Calculated properties

1. tetragonal La₂IrPt₄Ga₃ (P-4m2, no. 115): r2SCAN meta-GGA cell volume V 192.9 Å³, number of atoms in the cell 10
2. tetragonal Hf₄RhAg (P4/mmm, no. 123): r2SCAN meta-GGA cell volume V 117.5 Å³, number of formula units Z 1
3. tetragonal Rb₂ClBr (P4/mmm, no. 123): DFT-LDA cell volume V (4 atoms) 139.5 Å³
4. monoclinic InIBr₂ (Cm, no. 8): rVV10 cell volume V (Z = 4) 557.5 Å³, volume per atom 34.85 Å³
5. tetragonal AgNi (P4/mmm, no. 123): DFT (PBEsol) cell volume V 26.88 Å³, number of formula units Z 1
6. BaNiSnGe2 (I4mm): DFT (PBEsol) cell volume V 214.0 Å³, number of formula units Z 2, volume per atom 21.40 Å³
7. K4Au8Ga (C2/m): r2SCAN meta-GGA cell volume V (52 atoms) 1308 Å³, volume per atom 25.15 Å³
8. triclinic PdS₂Br₆ (P-1, no. 2): SevenNet-0+D3(BJ) (machine-learned potential) cell volume V (Z = 1) 255.4 Å³
9. Sc3ZrPd2 (P4/mmm): r2SCAN meta-GGA cell volume V 119.0 Å³, number of atoms in the cell 6, volume per atom 19.83 Å³
10. B2 AuCd (Pm-3m, no. 221): PET-OMat-S (machine-learned potential) cell volume V 39.00 Å³, number of atoms in the cell 2
11. trigonal KB₄N₄Cl (P3m1, no. 156): r2SCAN meta-GGA cell volume V 155.8 Å³, number of atoms in the cell 10
12. cubic BaSrTiNbO₆ (F-43m, no. 216): MACE-MPA-0 (machine-learned potential) cell volume V (Z = 4) 535.1 Å³, volume per atom 13.38 Å³